Computed values

orthorhombic ordered Sc0.5Al0.5N (Pmc2_1, orthorhombic), substitutional Fe on the Sc site, at the defect's most favorable μ limit; r²SCAN with HSE06 band edges; formation energy with Fermi level at valence band top (charge -3): 12.04 eV
monoclinic Sc5Se6 (C2/m, monoclinic); isotropic Eliashberg theory in r²SCAN; superconducting temperature by isotropic Eliashberg theory: 0.2 K
Zr3IrAu2Al3 (P-62m); DFT (r2SCAN); plasma frequency: 2.63 eV; rms Fermi velocity: 3.32 ×10⁵ m/s; resistivity times mean free path: 26.2 ×10⁻¹⁶ Ω m²; lowest plasma frequency: 1.95 eV; highest plasma frequency: 3.62 eV; resistivity times mean free path along best axis: 13.0 ×10⁻¹⁶ Ω m²
Ca4N2Se (Cmcm); hybrid DFT (HSE06); longest distance from N to its first shell of neighbours: 2.646 Å
InNbB2O6 (Pmn21), holes; r²SCAN + SOC; Seebeck coefficient at 300 K (doping 1e+18 per cm³): 586 μV/K; Seebeck coefficient at 300 K (doping 1e+19 per cm³): 389 μV/K; Seebeck coefficient at 300 K (doping 1e+20 per cm³): 202 μV/K; Seebeck coefficient at 300 K (doping 1e+21 per cm³): 69 μV/K
Ir(111) (Fm-3m) deposited on SiO2(101) (P4_12_12); r²SCAN+rVV10; shortest distance across: 2.09 Å; interface dipole: -2.10 eV
rhombohedral YAgAu4Al2 (R-3m, rhombohedral); DFT (r2SCAN); interband ε2 (0.5 eV): 96; interband ε2 (0.75 eV): 73; interband ε2 (1 eV): 36; interband ε2 (1.25 eV): 34; interband ε2 (1.5 eV): 23; interband ε2 (2 eV): 10
tetragonal Ba2ZrTiN4 (P4mm, tetragonal); DFT (r2SCAN); highest polar longitudinal frequency: 820 cm-1
monoclinic NH4N2SO2F5 (P2_1/m, monoclinic); r²SCAN+rVV10; electron mass (along a): 2.2 m_e; electron mass (along b): 3.2 m_e; electron mass (normal to the ab plane): 26 m_e
Mn3Te8 (R-3); r²SCAN+rVV10; nearest neighbours (Te–Te): 2.76 Å; nearest neighbours (Mn–Te): 2.84 Å
monoclinic Th6C3N2H (C2/m, monoclinic); DFT (r2SCAN); field gradient Vzz (N): -0.05 ×10²¹ V/m²; field gradient's asymmetry (N): 0.16; quadrupole coupling size (N): 0.024 MHz; highest NQR line (N): 0.019 MHz; field gradient Vzz (H): 0.02 ×10²¹ V/m²
SrZr0.125Hf0.875O3 (Pnma, orthorhombic), statistically disordered mixed crystal; DFT (r2SCAN); mean nearest neighbour distances (Zr–O): 2.10 Å; mean nearest neighbour distances (Hf–O): 2.08 Å
orthorhombic Cu2Ge (Pnma, orthorhombic); DFT (r2SCAN); volume: 13.0 Å³/atom
tetragonal Sr4CaGe3 (I4/mcm, tetragonal); DFT (r2SCAN); calculated band gap: 0.00 eV
monoclinic Sr2NbMoO6 (C2/m, monoclinic); r²SCAN+U; electron mass (normal to the bc plane): 0.52 m_e; electron mass (along c): 1.0 m_e; electron mass (along b): 1.0 m_e
orthorhombic Y3PdCu3 (Imm2, orthorhombic); DFT (r2SCAN); interband ε2 (3 eV): 9.6; interband ε2 (5 eV): 5.4
monoclinic PNO2F6 (C2/m, monoclinic), under an applied pressure of 3 GPa; HISS; calculated smallest direct gap: 7.179 eV
orthorhombic BaZn2Si2O7 (Cmcm, orthorhombic), p-type transport; r²SCAN + SOC; Seebeck coefficient at 600 K (doping 1e+18 per cm³): 720 μV/K; Seebeck coefficient at 600 K (doping 1e+19 per cm³): 522 μV/K; Seebeck coefficient at 600 K (doping 1e+20 per cm³): 325 μV/K; Seebeck coefficient at 600 K (doping 1e+21 per cm³): 137 μV/K
monoclinic Ba5SnS6 (C2/m, monoclinic); hybrid DFT (HSE06); calculated band gap: 2.56 eV
trigonal Y2O2S; DFT (r2SCAN); volume: 16.4 Å³/atom
W2MoGe2Si4 (I4mm), neutral W-on-Mo antisite, 36-atom cell; r²SCAN+SOC; density of states within about 0.4 eV of the Fermi level: 0.139 states/eV per atom
tetragonal Ta5As4 (I4/m, tetragonal); DFT (r2SCAN); unscreened plasma energy of free electrons: 2.65 eV; least unscreened plasma energy over polarisations: 2.25 eV; lowest plasmon: 21.68 eV; sunlight absorbed by an opaque piece: 47 %; daylight through a 10 nm film: 26 %; width of hyperbolic range: 0.00 eV
orthorhombic Sn5C4O (Immm, orthorhombic), under biaxial strain of +3% in the (001) plane, other dimensions fixed; hybrid DFT (HSE06); calculated band gap: 0.00 eV
rhombohedral MgAg12In6 (R-3, rhombohedral); DFT (r2SCAN); field gradient Vzz (Mg): 1.94 ×10²¹ V/m²; field gradient's asymmetry (Mg): 0.00; quadrupole coupling size (Mg): 9.35 MHz; highest NQR line (Mg): 2.80 MHz; field gradient Vzz (In): 8.34 ×10²¹ V/m²; field gradient's asymmetry (In): 0.34
orthorhombic LaRh3GaB (Cmcm, orthorhombic); DFT (r2SCAN); absorption of a small sphere in water (400 to 700 nm): 15 μm²/μm³; absorption of a small sphere in water (700 to 1350 nm): 5.1 μm²/μm³
hexagonal Zr6CuTe2 (10-10) (P-62m, hexagonal), 6.6 Å thick film; optPBE-vdW; density of states within about 0.2 eV of the Fermi level: 1.527 states/eV per atom
BaMgSnTe3 (P21/m); r²SCAN+rVV10; mean Bader charge (Ba): 1.41 e; mean Bader charge (Mg): 1.60 e; mean Bader charge (Sn): 0.73 e; mean Bader charge (Te): -1.25 e
tetragonal AgAuCdSiSe4 (I-4, tetragonal); optB88-vdW (remark: without LO-TO splitting); highest zone-center phonon frequency: 373 cm-1
orthorhombic V2Si (Pnma, orthorhombic); DFT (r2SCAN); shear modulus: 104 GPa; Young's modulus: 266 GPa; Poisson ratio: 0.28; density: 5.58 g/cm³; hydrostatic bulk modulus: 202 GPa; universal anisotropy index: 0.11; vs lab value: V2Si (phase not stated): density = 5.48 g/cm³ (288 to 298 K)
ScCu4In (F-43m); DFT (PBEsol); bulk modulus: 130 GPa
monoclinic Cs3Ba(AsO4)2 (C2/m, monoclinic); r²SCAN shifted to the HSE06 gap; calculated onset above band gap: 0.05 eV; onset of direct absorption at 10 per μm: 2.48 eV; direct absorption at 589 nm: 0.00 per μm; efficiency of an ideal solar cell 0.5 μm thick by direct absorption: 11.4 %
C2/m Sc2Si2O7(010) on I-42d MgSiAs2(110); r²SCAN+rVV10 with HSE06 band edges; valence offset (film less substrate): -3.59 eV; conduction offset (film less substrate): 1.04 eV